Task: estimate the r2SCAN result for HfTi₃N₂ [P3̄m1].
Answer: field gradient Vzz (Hf) -6.06 ×10²¹ V/m², field gradient's asymmetry (Hf) 0.00, quadrupole coupling size (Hf) 494 MHz, highest NQR line (Hf) 106 MHz, field gradient Vzz (Ti) -0.85 ×10²¹ V/m² and field gradient's asymmetry (Ti) 0.59

Q: What does r2SCAN give for K2HgSn [Cmcm]?
A: The field gradient Vzz (K) is -1.06 ×10²¹ V/m², the field gradient's asymmetry (K) is 0.56, the quadrupole coupling size (K) is 1.54 MHz, the highest NQR line (K) is 0.809 MHz, the field gradient Vzz (Sn) is -9.45 ×10²¹ V/m² and the field gradient's asymmetry (Sn) is 0.08.

Q: What does r2SCAN give for Rb₂CaNpO₆ [Fm3̄m]?
A: The field gradient Vzz (Rb) is 0.00 ×10²¹ V/m², the field gradient Vzz (Ca) is 0.00 ×10²¹ V/m², the field gradient Vzz (Np) is 0.00 ×10²¹ V/m², the field gradient Vzz (O) is 4.00 ×10²¹ V/m², the field gradient's asymmetry (O) is 0.00 and the quadrupole coupling size (O) is 2.47 MHz.

Q: What does r2SCAN give for Sc₃IrCu [Cmcm]?
A: The field gradient Vzz (Cu) is 0.27 ×10²¹ V/m², the field gradient's asymmetry (Cu) is 0.31, the quadrupole coupling size (Cu) is 1.42 MHz and the highest NQR line (Cu) is 0.723 MHz.

Task: estimate the r2SCAN result for Y2PO [Pmmn].
Answer: field gradient Vzz (P) -1.10 ×10²¹ V/m², field gradient's asymmetry (P) 0.99, field gradient Vzz (O) 1.28 ×10²¹ V/m², field gradient's asymmetry (O) 0.16, quadrupole coupling size (O) 0.790 MHz and highest NQR line (O) 0.236 MHz

Q: What does r2SCAN give for Ba₂EuUO₆ [P2₁/c]?
A: The field gradient Vzz (Ba) is -7.84 ×10²¹ V/m², the field gradient's asymmetry (Ba) is 0.05, the quadrupole coupling size (Ba) is 44.7 MHz and the highest NQR line (Ba) is 22.4 MHz.

Q: What does r2SCAN give for Zr₂P₃S [P4mm]?
A: The field gradient Vzz (S) is -3.51 ×10²¹ V/m², the field gradient's asymmetry (S) is 0.00, the quadrupole coupling size (S) is 5.90 MHz and the highest NQR line (S) is 2.95 MHz.

Task: estimate the r2SCAN result for YCrSi2 [Cmcm].
Answer: field gradient Vzz (Y) -1.66 ×10²¹ V/m², field gradient's asymmetry (Y) 0.63, field gradient Vzz (Cr) 2.61 ×10²¹ V/m², field gradient's asymmetry (Cr) 0.11, quadrupole coupling size (Cr) 9.47 MHz and highest NQR line (Cr) 4.74 MHz

Q: What does r2SCAN give for Fe3Al [I4/mmm]?
A: The field gradient Vzz (Al) is 0.15 ×10²¹ V/m², the field gradient's asymmetry (Al) is 0.00, the quadrupole coupling size (Al) is 0.549 MHz and the highest NQR line (Al) is 0.165 MHz.

Task: estimate the r2SCAN result for Hf₂TaBi [P4/mmm].
Answer: field gradient Vzz (Hf) -5.32 ×10²¹ V/m², field gradient's asymmetry (Hf) 0.00, quadrupole coupling size (Hf) 434 MHz, highest NQR line (Hf) 93.0 MHz, field gradient Vzz (Ta) 31.9 ×10²¹ V/m² and field gradient's asymmetry (Ta) 0.00

Task: estimate the r2SCAN+U result for Tl₂U₃NpO₁₂ [R3̄m].
Answer: field gradient Vzz (Tl) -4.93 ×10²¹ V/m² and field gradient's asymmetry (Tl) 0.00

Task: estimate the r2SCAN result for BaPd2Si [R-3m].
Answer: field gradient Vzz (Ba) -19.4 ×10²¹ V/m², field gradient's asymmetry (Ba) 0.00, quadrupole coupling size (Ba) 111 MHz, highest NQR line (Ba) 55.5 MHz, field gradient Vzz (Pd) 9.09 ×10²¹ V/m² and field gradient's asymmetry (Pd) 0.00

Task: estimate the r2SCAN result for Mg₂Pd₂Sn [Immm].
Answer: field gradient Vzz (Mg) 0.88 ×10²¹ V/m², field gradient's asymmetry (Mg) 0.95, quadrupole coupling size (Mg) 4.22 MHz, highest NQR line (Mg) 1.12 MHz, field gradient Vzz (Pd) -7.89 ×10²¹ V/m² and field gradient's asymmetry (Pd) 0.98

Task: estimate the r2SCAN result for LaPdSn₃ [Cmmm].
Answer: field gradient Vzz (La) -2.44 ×10²¹ V/m², field gradient's asymmetry (La) 0.73, quadrupole coupling size (La) 12.2 MHz, highest NQR line (La) 2.46 MHz, field gradient Vzz (Pd) -3.43 ×10²¹ V/m² and field gradient's asymmetry (Pd) 0.20

Q: What does r2SCAN give for La₃Cu₂ [P4/mbm]?
A: The field gradient Vzz (Cu) is -4.35 ×10²¹ V/m², the field gradient's asymmetry (Cu) is 0.73, the quadrupole coupling size (Cu) is 23.1 MHz and the highest NQR line (Cu) is 12.5 MHz.

Q: What does r2SCAN+U give for Li₂Mg₂MnFe(PO₄)₄ [P1]?
A: The field gradient Vzz (Mn) is 5.40 ×10²¹ V/m², the field gradient's asymmetry (Mn) is 0.19, the quadrupole coupling size (Mn) is 43.1 MHz, the highest NQR line (Mn) is 12.8 MHz, the field gradient Vzz (Fe) is 5.99 ×10²¹ V/m² and the field gradient's asymmetry (Fe) is 0.17.

Q: What does r2SCAN give for Cu6GaO8Br [Fm-3m]?
A: The field gradient Vzz (O) is -8.49 ×10²¹ V/m², the field gradient's asymmetry (O) is 0.28, the quadrupole coupling size (O) is 5.26 MHz and the highest NQR line (O) is 1.55 MHz.

Q: What does r2SCAN+U give for Sr₆Ca₂Mn₅Fe₃O₂₄ [P2]?
A: The field gradient Vzz (Ca) is -1.12 ×10²¹ V/m², the field gradient's asymmetry (Ca) is 0.19, the quadrupole coupling size (Ca) is 1.11 MHz and the highest NQR line (Ca) is 0.236 MHz.

Task: estimate the r2SCAN+rVV10 result for Tl2Sc2TeS6 [C2/m].
Answer: field gradient Vzz (Tl) -9.41 ×10²¹ V/m², field gradient's asymmetry (Tl) 0.12, field gradient Vzz (Sc) 0.52 ×10²¹ V/m², field gradient's asymmetry (Sc) 0.05, quadrupole coupling size (Sc) 2.75 MHz and highest NQR line (Sc) 0.589 MHz

Task: estimate the r2SCAN result for Sc₃InS₆ [R3].
Answer: field gradient Vzz (In) 2.52 ×10²¹ V/m², field gradient's asymmetry (In) 0.00, quadrupole coupling size (In) 47.0 MHz and highest NQR line (In) 7.83 MHz

Task: estimate the r2SCAN result for AgScCr₂O₈·2H₂O [P1̄].
Answer: field gradient Vzz (Cr) -1.00 ×10²¹ V/m², field gradient's asymmetry (Cr) 0.28, quadrupole coupling size (Cr) 3.64 MHz and highest NQR line (Cr) 1.85 MHz

Q: What does r2SCAN+U+rVV10 give for TlPbTiBr₆ [P1]?
A: The field gradient Vzz (Tl) is 6.15 ×10²¹ V/m², the field gradient's asymmetry (Tl) is 0.24, the field gradient Vzz (Pb) is -6.27 ×10²¹ V/m², the field gradient's asymmetry (Pb) is 0.24, the field gradient Vzz (Ti) is 7.06 ×10²¹ V/m² and the field gradient's asymmetry (Ti) is 0.25.

Q: What does r2SCAN give for K2LuIO6 [Fm-3m]?
A: The field gradient Vzz (K) is 0.00 ×10²¹ V/m², the field gradient Vzz (Lu) is 0.00 ×10²¹ V/m², the field gradient Vzz (I) is 0.00 ×10²¹ V/m², the field gradient Vzz (O) is 14.9 ×10²¹ V/m², the field gradient's asymmetry (O) is 0.00 and the quadrupole coupling size (O) is 9.20 MHz.

Task: estimate the r2SCAN+rVV10 result for LaYTe2 [R3m].
Answer: field gradient Vzz (La) -2.03 ×10²¹ V/m², field gradient's asymmetry (La) 0.00, quadrupole coupling size (La) 10.1 MHz, highest NQR line (La) 2.17 MHz, field gradient Vzz (Y) -1.61 ×10²¹ V/m² and field gradient's asymmetry (Y) 0.00